DFT results

## RhPd (space group P3m1)
DFT (PBEsol) results
ρph(300 K) in the ab plane: 10.82 μΩ-cm
phonon-limited resistivity along the c axis at 300 K: 16.79 μΩ-cm
EPC constant λ: 0.315
electron mean free path λ (300 K): 5.735 nm

## TiPt₂Ni (space group I4̄m2)
DFT (PBEsol) results
ρph(300 K) in the ab plane: 29.30 μΩ-cm
phonon-limited resistivity along the c axis at 300 K: 16.75 μΩ-cm
EPC constant λ: 0.225
electron mean free path λ (300 K): 7.517 nm

## W₂V₃C₅ (space group P6̄m2)
DFT (r2SCAN) results
remark: doubtful
ρph(300 K) in the ab plane: 83.06 μΩ-cm
phonon-limited resistivity along the c axis at 300 K: 377.0 μΩ-cm
EPC constant λ: 1.831
electron mean free path λ (300 K): 1.369 nm

## Ta₂W₂Nb (space group I4mm)
DFT (r2SCAN) results
ρph(300 K) in the ab plane: 9.140 μΩ-cm
phonon-limited resistivity along the c axis at 300 K: 14.39 μΩ-cm
EPC constant λ: 0.571
electron mean free path λ (300 K): 7.318 nm

## YTiNbIr₂ (space group I4̄m2)
DFT (r2SCAN) results
ρph(300 K) in the ab plane: 23.67 μΩ-cm
phonon-limited resistivity along the c axis at 300 K: 34.65 μΩ-cm
EPC constant λ: 0.328
electron mean free path λ (300 K): 6.042 nm

## Hf₂CSn (space group R3̄m)
DFT (PBEsol) results
ρph(300 K) in the ab plane: 16.65 μΩ-cm
phonon-limited resistivity along the c axis at 300 K: 53.90 μΩ-cm
EPC constant λ: 0.494
electron mean free path λ (300 K): 6.131 nm

## VPdS₂ (space group P6̄m2)
DFT (PBEsol) results
remark: doubtful
ρph(300 K) in the ab plane: 29.84 μΩ-cm